indium aluminum nitride InAl2N3 [Imm2, No. 44] by DFT-r2SCAN => d_max from In to its first coordination shell 2.172 angstrom